DFT (r2SCAN) predicts that Ti3FeCu2Al3 in P-62m has a states at the Fermi level per eV per atom of its element (Ti 3d) of 0.96, a states at the Fermi level per eV per atom of its element (Fe 3d) of 0.25, a states at the Fermi level per eV per atom of its element (Cu 3d) of 0.17 and a states at the Fermi level per eV per atom of its element (Al 3p) of 0.27.

DFT (r2SCAN) gives RhBiSb in P21/c a states at the Fermi level per eV per atom of its element (Rh 4d) of 0.30, a states at the Fermi level per eV per atom of its element (Bi 6s) of 0.028, a states at the Fermi level per eV per atom of its element (Bi 6p) of 0.25, a states at the Fermi level per eV per atom of its element (Sb 5s) of 0.027 and a states at the Fermi level per eV per atom of its element (Sb 5p) of 0.26.